DFT results

rigid-ion Morse (force field) predicts that monoclinic ZrGeSiO₆ (P2, no. 3) has a unit cell volume (9 atoms) of 170.7 Å³. PET-OMAD-S (machine-learned potential) gives orthorhombic Ti₃SiB (Cmcm, no. 63) a cell volume of 277.3 Å³ and a number of atoms in the cell of 20. r²SCAN+rVV10 predicts that tetragonal KHSe (P4mm, no. 99) has a cell volume V of 69.06 Å³, a number of formula units Z of 1 and a volume per atom of 23.02 Å³. r²SCAN+U+rVV10 predicts that trigonal VSnMnCl₆ (P-31c, no. 163) has a unit cell volume (Z = 2) of 440.5 Å³ and a volume per atom of 24.47 Å³. r²SCAN+U gives rhombohedral Cr₂O₃ (R-3c, no. 167) a unit cell volume (hexagonal axes) of 291.3 Å³ and a number of formula units Z of 6. DFT (PBEsol) gives tetragonal Ni₂NpGe₂ (I4/mmm, no. 139) (remark: not the ground state) a unit cell volume (Z = 2) of 155.6 Å³. DFT (PBEsol) predicts that orthorhombic Zn₇S₆Se (Imm2, no. 44) has a unit cell volume of 550.5 Å³, a number of formula units Z of 2 and a volume per atom of 19.66 Å³. PBE+D4 gives rock salt RbBr a volume of the conventional unit cell of 336.5 Å³ and a number of atoms in the cell of 8. DFT (PBEsol) predicts that PdPb4 (Ccce) has a unit-cell volume (Z = 4) of 535.9 Å³. BEEF-vdW gives hexagonal LaMg₆Ca (P-6m2, no. 187) a unit cell volume (8 atoms) of 220.1 Å³. DFT-LDA predicts that Ga4Al3Sb7 (R3m) has a conventional cell volume (hexagonal axes, 42 atoms) of 1178 Å³. DFT-LDA predicts that tetragonal AuNiMoTi (P4mm, no. 99) has a unit-cell volume of 56.69 Å³ and a number of formula units Z of 1. DFT (PBEsol) predicts that TaNb2Mo (Immm) has a cell volume (8 atoms) of 135.2 Å³ and a volume per atom of 16.90 Å³. r2SCAN meta-GGA gives orthorhombic AlGa₃Sc₂N₆ (Cmmm, no. 65) a conventional cell volume of 241.1 Å³ and a number of atoms in the cell of 24. r2SCAN meta-GGA gives tetragonal BeCa₂N₂ (I4/mmm, no. 139) a unit cell volume (10 atoms) of 144.5 Å³. DFT (PBEsol) gives HgSbOSe (C2) a unit cell volume of 336.9 Å³ and a number of atoms in the cell of 16.